## LaScHf2O7 (C2)
MACE-MPA-0+D3(BJ) (machine-learned potential) results
cell volume: 342.1 Å³
number of formula units Z: 2
volume per atom: 15.55 Å³

## GaAlN2 (R-3m)
PET-OMAD-S (machine-learned potential) results
cell volume (hexagonal axes): 106.2 Å³
number of formula units Z: 3

## RbNaNiAs2 (Cmcm)
r2SCAN meta-GGA results
cell volume: 483.0 Å³
number of formula units Z: 4
volume per atom: 24.15 Å³

## CsInBiSb (C2/m)
r2SCAN+rVV10 results
cell volume: 1308 Å³
number of atoms in the cell: 32
volume per atom: 40.89 Å³

## MgPb2ZnSe4 (P-42m)
DFT-LDA results
cell volume: 244.2 Å³
number of formula units Z: 1

## lead chloride (P3m1)
rVV10 results
cell volume: 275.0 Å³
number of formula units Z: 3

## Ta5Ge3 (I4/mcm)
BLYP results
cell volume (32 atoms): 559.0 Å³

## YAgTe2 (P-42_1m)
r2SCAN meta-GGA results
cell volume (8 atoms): 239.6 Å³

## Gd3AlN (Pm-3m)
r2SCAN meta-GGA results
cell volume (Z = 1): 112.8 Å³
volume per atom: 22.57 Å³

## Sc2PbSnO6 (R3)
GGA-PBEsol results
cell volume (hexagonal axes, Z = 3): 389.2 Å³
volume per atom: 12.97 Å³

## VRu2Ir2 (C2/c)
r2SCAN meta-GGA results
cell volume: 273.2 Å³
number of atoms in the cell: 20

## LiMgPdSn-type VMnCoAl
r2SCAN meta-GGA results
cell volume (16 atoms): 184.2 Å³

## GeTaN3 (Pnma)
r2SCAN meta-GGA results
cell volume: 245.4 Å³
number of atoms in the cell: 20

## LaNiRhGaSn (P4/nmm)
r2SCAN meta-GGA results
cell volume: 198.3 Å³
number of formula units Z: 2

## In5As4Sb (R3m)
GGA-PBE results
cell volume (hexagonal axes): 929.5 Å³
number of formula units Z: 3

## La4GdS4Cl (C2/m)
r2SCAN meta-GGA results
cell volume (Z = 2): 493.8 Å³

## Sr2ZrRuO6 (C2/m)
SevenNet-0 (machine-learned potential) results
cell volume: 269.3 Å³
number of formula units Z: 2

## MoCu3 (Pm-3m)
HSE06 hybrid DFT results
remark: not the ground state; doubtful
cell volume (Z = 1): 54.72 Å³
volume per atom: 13.68 Å³

## InAl2N3 (P3m1)
PET-OMat-S (machine-learned potential) results
cell volume: 148.1 Å³
number of atoms in the cell: 12
volume per atom: 12.34 Å³

## dimanganese phosphide (F-43m)
r2SCAN meta-GGA results
cell volume: 170.6 Å³
number of atoms in the cell: 12

## Co4GeSi3 (R3)
GGA-PBE results
cell volume (hexagonal axes, 24 atoms): 270.6 Å³
volume per atom: 11.28 Å³

## NbRhGe (Pnma)
r2SCAN meta-GGA results
cell volume (Z = 4): 184.8 Å³

## Er3Cr4Ge4 (Immm)
GGA-PBE results
cell volume (Z = 2): 404.4 Å³

## BCT-zinc oxide
revPBE+D3(BJ) results
cell volume (8 atoms): 101.1 Å³

## zinc-blende ZnS (F-43m)
MACE-MPA-0 (machine-learned potential) results
cell volume: 161.7 Å³
number of atoms in the cell: 8

## cerium monosilicide (Pnma)
r2SCAN0 results
cell volume (8 atoms): 198.9 Å³

## TiZr2Si (R-3m)
GGA-PBE results
remark: not the ground state
cell volume (hexagonal axes): 224.3 Å³
number of formula units Z: 3

## RbAgCdTe2 (I-4m2)
PET-MAD-S 1.6+D3(BJ) (machine-learned potential) results
cell volume: 313.0 Å³
number of formula units Z: 2
volume per atom: 31.30 Å³

## Y2AlSn (P2_1/m)
r2SCAN meta-GGA results
cell volume: 211.0 Å³
number of atoms in the cell: 8
volume per atom: 26.38 Å³

## Ag2ZnGeTe4 (I-42m)
GGA-PBEsol results
cell volume (Z = 2): 475.6 Å³

## In3GaN4 (I-42m)
r2SCAN meta-GGA results
cell volume: 231.0 Å³
number of formula units Z: 2
volume per atom: 14.44 Å³

## LiScVS4 (P2/m)
SevenNet-l3i5 (machine-learned potential) results
cell volume (Z = 1): 133.6 Å³
volume per atom: 19.08 Å³